Compound & Space group & System & Functional & Remark & Result \\
\hline
dolomite calcium magnesium dicarbonate & - & (01-12) face, C-terminated, with O beneath & r²SCAN & - & perpendicular relaxation of the outermost carbon atoms away from the slab's central plane -0.61 Å \\
AgCa2Sn5 & I-42m & - & r²SCAN & - & shear modulus of elasticity 11.5 GPa; Young's modulus of elasticity 31.6 GPa; Poisson's ratio σ 0.37; mass per unit volume 6.21 g cm⁻³; bulk modulus −V(∂P/∂V) 37.2 GPa; universal elastic anisotropy (AU) 4.9 \\
AsHgInSe & R3m & - & r2SCAN+rVV10 & - & Fermi-level density of states g(EF) in the presence of SOC 0.00 per eV per atom \\
YAgSiS4 & P21/m & - & r2SCAN shifted to the HSE06 gap & - & direct absorption onset at α = 1 μm⁻¹ 3.35 eV; theoretical onset–gap separation (E_onset − E_gap) 0.47 eV; direct absorption onset at α = 10 μm⁻¹ 3.98 eV; direct optical absorption coefficient α at λ = 589 nm 0.00 per μm; limiting efficiency of a 0.5-micrometre-thick solar cell based on the direct absorption spectrum 1.9 % \\
spinel mercury thioindate & - & - & r²SCAN & - & bulk elastic modulus 72 GPa \\
Cu4RuY5 & P4/mmm & - & r²SCAN & - & superconducting gap parameter Δ 0.036 meV; λL 54 nm; coherence length 2000 nm; phonon-enhanced Sommerfeld coefficient 20 mJ/(K² mol of formula units); DOS at EF summed over both spin channels 0.61 per eV per atom; plasma energy ħω_p 4.3 eV \\
InMg3Sc4 & R-3m & - & r²SCAN & - & plasma energy 2.90 eV; r.m.s. Fermi speed 2.72 ×10⁵ m/s; interconnect figure of merit ρλ 17.6 ×10⁻¹⁶ Ω m²; minimum plasma energy ħω_p 2.88 eV; largest principal value of ωp 2.90 eV; resistivity × MFP along the best axis 17.3 ×10⁻¹⁶ Ω m² \\
As2BeMgP2Sn2 & P1 & - & B3PW91 & - & energy relative to the composition-weighted average of BeSnPAs and MgSnPAs in their Cc forms 25.44 meV per atom \\
AcNpO8Pa2 & I-4m2 & - & r²SCAN & - & E_above_hull 38 meV per atom; cohesive energy (E_coh) 7.47 eV/atom; mass per unit volume 10.28 g cm⁻³; formation energy with SOC -3.858 eV/atom \\
ordered In0.125Ga0.875N & Cm & - & r2SCAN shifted to the HSE06 gap & - & index of refraction along b at a wavelength of 589 nm 2.36; index of refraction at 589 nm almost perpendicular to the ab-plane 2.36; 589 nm refractive index along an indicatrix axis inclined at 3° to a 2.39 \\
As4Ba3Ga2 & C2/c & - & r2SCAN+rVV10 & - & C46 -1.4 GPa \\
ZrSnTe4 & Cmc21 & - & PET-MAD-S 1.6+D3(BJ) (machine-learned potential) & without LO-TO splitting & highest Γ-point phonon frequency 214 1/cm \\
Al2ScZn & Cmcm & - & r²SCAN & - & product of resistivity and electron mean free path along the least favourable axis 18.0 ×10⁻¹⁶ Ω m² \\
ordered CdSe0.25S0.75 & Pmn21 & electrons as charge carriers & r2SCAN + spin-orbit coupling & - & Seebeck coefficient at 900 K and a carrier concentration of 1e+18 cm⁻³ -397 μV K⁻¹; Seebeck coefficient at 900 K and a carrier concentration of 1e+19 cm⁻³ -209 μV K⁻¹; Seebeck coefficient at 900 K and a carrier concentration of 1e+20 cm⁻³ -74 μV K⁻¹ \\
B6MnO18Sr6Y & P-1 & - & r2SCAN+U & - & m*_DOS (electrons) 10 mₑ; effective DOS Nc (T = 300 K) 8.3e+20 per cm³; energy offset of the next same-spin conduction band 3.40 eV; ΔE from CBM to opposite-spin CBM 2.03 eV; hole mass 16 mₑ; hole DOS effective mass 6.3 mₑ \\
MnNiO9P2Zn & Pnma & - & r2SCAN+U & - & effective density of states in the valence band at room temperature 3.7e+20 per cm³; VB1–VB2 splitting in the spin channel of the VBM 0.00 eV; energy spacing ΔE between the α- and β-spin valence-band tops 0.32 eV \\